DFT results

When Hf6CuAl2 (No. 189) is calculated with r²SCAN, the field gradient Vzz (Cu) is 6.28 ×10²¹ V/m², the field gradient's asymmetry (Cu) is 0.00, the quadrupole coupling size (Cu) is 33.4 MHz, the highest NQR line (Cu) is 16.7 MHz, the field gradient Vzz (Al) is 3.25 ×10²¹ V/m² and the field gradient's asymmetry (Al) is 0.00. We ran r2SCAN+rVV10 on monolayer ZrSe3 on ZrSiSe and found that its unrelaxed work of separation is 0.341 J/m², its spacing is 3.149 Å, its work function of the contact is 4.951 eV and its change of vacuum level on adding the sheet is -0.008 eV. When ZnAl3SiAs5 (No. 160) is calculated with r²SCAN, the density is 4.04 g/cm³, the energy above competing phases is 81 meV/atom, the cohesive energy is 3.53 eV/atom and the states at Fermi level is 0.08 per eV per atom. When Sn2GeAs4 (No. 194) is calculated with r2SCAN+rVV10, the density is 6.41 g/cm³, the energy above competing phases is 161 meV/atom, the cohesive energy is 3.24 eV/atom and the states at Fermi level is 0.34 per eV per atom. We ran optB88-vdW on AuAlSeS (No. 28) and found that its formation energy is -0.7 eV per atom. When Sc4SnGeC (No. 63) is calculated with r²SCAN, the states at the Fermi level is 0.074 per eV per atom. We ran r2SCAN + SOC on BaPb (No. 63) (remark: The undoped crystal's own electrons and holes change the coefficient by 10 μV/K or more up to 10²¹ per cm³ at 300 K, up to 10²¹ at 600 K and up to 10²¹ at 900 K, and the second set's often at heavier doping and lower temperature too. Those values, of which some even have their sign reversed, hang on the overlap, and on giving electrons and holes the same relaxation time. r2SCAN can close a real gap. HSE06 gives these bands no gap) and found that its undoped conductivity over relaxation time (c, 300 K) is 130 ×10¹⁸ per Ω m s, its undoped conductivity over relaxation time (c, 600 K) is 130 ×10¹⁸ per Ω m s and its undoped conductivity over relaxation time (c, 900 K) is 130 ×10¹⁸ per Ω m s. We ran r²SCAN on HfAl4C4 (No. 166) and found that its formation energy is -0.4 eV per atom. When electrons in Cs2LiY(BH4)6 (Fm-3) is calculated with r2SCAN + SOC, the Seebeck coefficient at 600 K (doping 1e+18 per cm³) is -757 μV/K, the Seebeck coefficient at 600 K (doping 1e+19 per cm³) is -558 μV/K, the Seebeck coefficient at 600 K (doping 1e+20 per cm³) is -360 μV/K and the Seebeck coefficient at 600 K (doping 1e+21 per cm³) is -165 μV/K. We ran r2SCAN+rVV10 on the (0001) surface plane of RbTbSe2 (No. 166) (outermost layer a half-occupied layer of Rb, subsurface Se) (remark: The ionisation energy lies outside the usual range, so it may be wrong) and found that its tensile surface stress averaged over directions is 0.0 N/m. We ran HSE12 on SrPd2SiAs (I4mm) (on the lattice of SrPd2SiP) and found that its calculated band gap is 0.0 eV. We ran r²SCAN on La2GeS5 (No. 14) and found that its elastic constant (C44) is 26.7 GPa, its elastic constant (C55) is 26.5 GPa, its elastic constant (C66) is 35.6 GPa, its elastic constant (C15) is -6.5 GPa, its elastic constant (C25) is 7.0 GPa and its elastic constant (C35) is -1.6 GPa. We ran HSE06 + SOC on Ag2CdGeTeSe3 (No. 8) and found that its undoped Seebeck coefficient (best conducting, 600 K) is -162 μV/K, its undoped Seebeck coefficient (best conducting, 900 K) is -100 μV/K, its undoped Seebeck coefficient (second, 600 K) is -442 μV/K, its undoped Seebeck coefficient (second, 900 K) is -313 μV/K, its undoped Seebeck coefficient (third, 600 K) is -577 μV/K and its undoped Seebeck coefficient (third, 900 K) is -396 μV/K. We ran r²SCAN on Y2Co2In2C (C2/m) and found that its field gradient Vzz (In) is 7.42 ×10²¹ V/m², its field gradient's asymmetry (In) is 0.40, its quadrupole coupling size (In) is 139 MHz, its highest NQR line (In) is 22.8 MHz, its field gradient Vzz (C) is -2.73 ×10²¹ V/m² and its field gradient's asymmetry (C) is 0.44. We ran r²SCAN on Hf6IrGa2 (No. 189) and found that its unscreened plasma energy of free electrons is 3.82 eV, its least unscreened plasma energy over polarisations is 2.36 eV, its lowest plasmon is 16.38 eV, its sunlight absorbed by an opaque piece is 45 %, its daylight through a 10 nm film is 26 % and its width of hyperbolic range is 0.00 eV. We ran r2SCAN, for the best-conducting or the mean polarisation on PrNdTe (I4/mmm) (remark: above a zero of ε1 at 2.93 eV that is too damped to count) and found that its energy of the lowest plasmon for the best-conducting or the mean polarisation is 12.99 eV.